Calculations on V5W2Mo4 [C2/m, no. 12] with r2SCAN yield a ρλ figure of merit along the worst transport axis of 10.3 ×10⁻¹⁶ Ω m².